Simulation summary

Q: What does r2SCAN+D3(BJ) give for monoclinic Pt₂SSe₃ in P2₁/m, monoclinic?
A: The volume of the conventional unit cell is 246.6 Å³ and the number of formula units Z is 2.

Task: estimate the SOGGA result for tetragonal Cu₃GeS₄ in I4̄2m, tetragonal.
Answer: volume of the conventional unit cell (16 atoms) 278.0 Å³ and volume per atom 17.38 Å³

Q: What does vdW-DF-C09 give for bixbyite Mn₂O₃ in Ia3̄, cubic?
A: The volume of the conventional unit cell is 829.1 Å³ and the number of atoms in the cell is 80.

Task: estimate the SevenNet-0 (machine-learned potential) result for orthorhombic Sr₂Ca₂As₂O in Imm2, orthorhombic.
Answer: volume of the conventional unit cell 359.0 Å³, number of formula units Z 2 and volume per atom 25.64 Å³

Task: estimate the r2SCAN-L result for tetragonal Ta₅WSn₂ in P4̄m2, tetragonal.
Answer: volume of the conventional unit cell (8 atoms) 146.6 Å³

Q: What does DFT (r2SCAN) give for hexagonal Zr₂V₃Fe in P6₃/mmc, hexagonal?
A: The volume of the conventional unit cell (12 atoms) is 195.0 Å³.

Q: What does hybrid DFT (HSE06) give for FeCoMn in Pnma?
A: The volume of the conventional unit cell (Z = 4) is 117.4 Å³.

Task: estimate the DFT (PBEsol) result for hexagonal Sc₂O₃ in P6₃/mmc, hexagonal.
Answer: volume of the conventional unit cell 121.5 Å³ and number of formula units Z 2